HfO8Zr3 [I4/mmm] was studied in GGA-PBE, where its cell volume equals 267.1 Å³ and its number of formula units Z equals 2.
Ca2KPb2Rb3 [Pm] was studied in PET-MAD-S 1.6 (machine-learned potential), where its cell volume equals 418.1 Å³, its number of atoms in the cell equals 8 and its volume per atom equals 52.26 Å³.
Within SevenNet-l3i5 (machine-learned potential), hexagonal GaInO3 [P63/mmc] is found to have a cell volume (Z = 2) of 119.9 Å³.
Within WC, NaTl-type GaLi is found to have a cell volume (Z = 8) of 238.0 Å³ and a volume per atom of 14.88 Å³.
InSbSe3 [Immm] was studied in GGA-PBE, where its cell volume equals 521.3 Å³ and its number of atoms in the cell equals 20.
AlAsGaP [Pm] was studied in MACE-MPA-0 (machine-learned potential), where its cell volume equals 176.8 Å³ and its number of formula units Z equals 2.
AsBaO6Rh [P-31c] was studied in MACE-MPA-0 (machine-learned potential), where its cell volume equals 271.5 Å³ and its number of formula units Z equals 2.
Within SCAN, GaNbPt [F-43m] is found to have a cell volume of 213.4 Å³, a number of atoms in the cell of 12 and a volume per atom of 17.78 Å³.
Within r2SCAN meta-GGA, KBr3 [P4/mmm] is found to have a cell volume (Z = 1) of 154.8 Å³ and a volume per atom of 38.70 Å³.
Within GGA-PBEsol, Pb4S3Se [R3m] (remark: doubtful: the cells may differ in a second way, such as a distortion that only some of them made, so their differences needn't come from the stated change) is found to have a cell volume (hexagonal axes, 24 atoms) of 674.9 Å³ and a volume per atom of 28.12 Å³.
Within GGA-PBEsol, Cr5Te4 [I4/m] is found to have a cell volume of 329.5 Å³, a number of formula units Z of 2 and a volume per atom of 18.31 Å³.
CaSeO4 [I41/a] was studied in r²SCAN+rVV10, where its cell volume (Z = 4) equals 292.8 Å³.
Within r2SCAN meta-GGA, Li3O4Os [C2/m] (remark: not the ground state) is found to have a cell volume (Z = 2) of 141.5 Å³.
Al2Au2S2SeTe [P1] was studied in r2SCAN meta-GGA, where its cell volume equals 197.8 Å³ and its number of formula units Z equals 1.
S4SnTl4 [C2/m] was studied in r²SCAN+rVV10, where its cell volume (Z = 2) equals 470.3 Å³.
Within r2SCAN meta-GGA, Co4Zn8Zr [I4/mmm] is found to have a cell volume of 351.5 Å³ and a number of formula units Z of 2.
F6Na2Sn [P-31m] was studied in r2SCAN meta-GGA, where its cell volume equals 121.0 Å³ and its number of formula units Z equals 1.
Within r²SCAN+rVV10, Br5Ce4Mn [C2/m] is found to have a cell volume (20 atoms) of 652.0 Å³.
Within GFN1-xTB (tight binding), Mo4SSe6Te [Pm] (remark: doubtful: it relaxed to a cell whose proportions differ from the given one's by over 8%) is found to have a cell volume of 237.9 Å³ and a number of formula units Z of 1.
B2F2PbS3 [P31m] was studied in rVV10, where its cell volume equals 134.8 Å³ and its number of formula units Z equals 1.
F6Fe2Li [P321] was studied in HSE06 hybrid DFT, where its cell volume equals 314.6 Å³ and its number of atoms in the cell equals 27.
Within GGA-PBEsol, MoNSiW [Pmm2] is found to have a cell volume (4 atoms) of 50.38 Å³.
CaNiSi [P4/nmm] was studied in r2SCAN meta-GGA, where its cell volume equals 110.2 Å³ and its number of atoms in the cell equals 6.
In5N8Sc3 [P-4] was studied in GGA-PBEsol, where its cell volume equals 240.1 Å³, its number of atoms in the cell equals 16 and its volume per atom equals 15.01 Å³.